When NaFeGe2O6 pyroxene (calculated at 300 K) is calculated with r2SCAN+U, the frequency below which heat is carried in 100 nm grains (50%) is 77 cm-1 and the frequency below which heat is carried in 100 nm grains (90%) is 246 cm-1.

When monoclinic La4Al2O9 in P2_1/c (calculated at 600 K) is calculated with DFT (r2SCAN), the frequency below which heat is carried in 100 nm grains (50%) is 46 cm-1 and the frequency below which heat is carried in 100 nm grains (90%) is 335 cm-1.

We ran DFT (r2SCAN) on triclinic Lu3CuO6 in P-1 (calculated at 600 K) and found that its frequency below which heat is carried in 100 nm grains (50%) is 76 cm-1 and its frequency below which heat is carried in 100 nm grains (90%) is 352 cm-1.

We ran r2SCAN+U on szomolnokite (FeSO4·H2O) in C2/c (calculated at 300 K) and found that its frequency below which heat is carried in 100 nm grains (90%) is 209 cm-1.

We ran DFT (r2SCAN) on tetragonal SrLaAlO4 (lanthanum strontium aluminate) in I4mm (calculated at 300 K) and found that its frequency below which heat is carried in 100 nm grains (50%) is 109 cm-1 and its frequency below which heat is carried in 100 nm grains (90%) is 454 cm-1.

We ran DFT (r2SCAN) on trigonal BaRu2O6 in P-31m (calculated at 300 K) and found that its frequency below which heat is carried in 100 nm grains (50%) is 83 cm-1 and its frequency below which heat is carried in 100 nm grains (90%) is 283 cm-1.

We ran DFT (r2SCAN) on Ga2SiSe in I-42d (at 600 K) and found that its frequency below which heat is carried in 100 nm grains (50%) is 61 cm-1 and its frequency below which heat is carried in 100 nm grains (90%) is 138 cm-1.

When Ba3(PO4)2 in R-3m (at 600 K) is calculated with DFT (r2SCAN), the frequency below which heat is carried in 100 nm grains (50%) is 56 cm-1 and the frequency below which heat is carried in 100 nm grains (90%) is 244 cm-1.